First-principles data

## SrYPd2Ga2 in P-3m1
r²SCAN results
modulus of rigidity: 22.1 GPa
modulus of elasticity in tension: 60.0 GPa
lateral contraction ratio ν: 0.36
volumetric mass density: 6.59 g/cm^3
bulk modulus: 66.7 GPa
A^U: 0.24